Calculated properties

[r2SCAN+rVV10 with HSE06 band edges] rhombohedral MgSe2Zn (R3m), Li_Mg, defect formation energy minimized over growth conditions (remark: further charges may be stable): defect formation energy E^f for a mid-gap Fermi level = 0.23 eV
[derived from AMSET without the carriers' screening of phonons (r2SCAN's bands fitted to HSE06's, with spin-orbit coupling), and from the phonons' Boltzmann equation (r2SCAN+rVV10)] BaAu2S2 (I41/amd), temperature: 300: peak p-type ZT at 600 K with the lattice thermal conductivity scaled from 300 K = 0.4
[r2SCAN] orthorhombic cobalt monogermanide (Pnma): cohesive energy Ec = 4.41 eV/atom, density ρ = 8.37 g/cm^3 [experiment: CoGe (Ni3Sn4 type, C2/m): density = 8.24 g/cm³ (pycnometric)]
[HSE06, on the structure from r2SCAN] triclinic Gd3O24Y13 (P1): high-frequency relative permittivity = 3.59
[LAK] A15 AuZr3 (Pm-3n): electronic density of states near the Fermi level (within about 0.2 eV) = 0.940 states/eV per atom
[r2SCAN] Be2GeN2 (Cmc21): density ρ = 3.72 g/cm^3, E_hull (compound itself excluded from the hull) = 190 meV/atom, cohesive energy Ec = 4.94 eV/atom
[MACE-MPA-0 (machine-learned potential)] rhombohedral GeO8Pb3 (R-3): volume per atom = 12.3 Å³ per atom
[r2SCAN] cubic AuBa2PdSr6 (Fm-3m): ε2^inter(3 eV) = 4.7, ε2^inter(5 eV) = 1.8
[HSE06+D3] triclinic PoS23Sn12 (P1): volume per atom = 22.3 Å³ per atom
[r2SCAN with spin–orbit coupling] orthorhombic CuInSe3Zr (Cmcm), negative charge carriers (e⁻) (remark: The undoped crystal's own electrons and holes change the coefficient by 10 μV/K or more up to 10¹⁹ per cm³ at 600 K and up to 10²⁰ at 900 K, and the second set's often at heavier doping and lower temperature too. Those values hang on the gap, and on giving electrons and holes the same relaxation time. r2SCAN usually makes a gap too narrow. HSE06 gives these bands a gap of 0.78 eV): thermoelectric power (TEP) at 300 K with doping of 1e+18 per cubic centimetre = -560 μV K⁻¹, thermoelectric power (TEP) at 300 K with doping of 1e+19 per cubic centimetre = -367 μV K⁻¹, thermoelectric power (TEP) at 300 K with doping of 1e+20 per cubic centimetre = -197 μV K⁻¹, thermoelectric power (TEP) at 300 K with doping of 1e+21 per cubic centimetre = -40 μV K⁻¹
[r2SCAN] tetragonal Au4Mg2Ni (I4/mmm): spectral reflectance R(λ) at 450 nm = 69 %, spectral reflectance R(λ) at 550 nm = 70 %, spectral reflectance R(λ) at 633 nm = 66 %, spectral reflectance R(λ) at 650 nm = 66 %
[r2SCAN] hexagonal B2BaPt6 (P6/mmm): density of states at the Fermi level = 0.27 per eV per atom
[r2SCAN] Tl4CdF6 (R-3c): convex hull distance ΔE_hull = 42 meV/atom, cohesive energy Ec = 3.35 eV/atom, density ρ = 8.06 g/cm^3, E_form (SOC) = -1.941 eV/atom
[r2SCAN] monoclinic AgGdO12P4 (P2_1/c): m(Gd) = 6.89 μB
[PBEsol] tetragonal AuCuMg2 (P4/mmm): elastic constant C13 = 79.19 GPa, elastic constant C33 = 102.8 GPa, elastic constant C44 = 66.93 GPa, direction-averaged Drude plasma frequency = 8.232 eV, bare in-plane plasma frequency ωp,ab = 8.253 eV, unscreened plasma frequency along c = 8.188 eV
[r2SCAN+rVV10] La2SeS2 (P-3m1): electric field gradient Vzz at La = 6.08 ×10²¹ V/m², La quadrupolar asymmetry parameter ηQ = 0.00, unsigned quadrupole coupling constant (QCC) of La = 30.3 MHz, highest zero-field quadrupole resonance frequency of the La nuclei = 6.49 MHz, electric field gradient Vzz at Se = -3.50 ×10²¹ V/m², Se quadrupolar asymmetry parameter ηQ = 0.00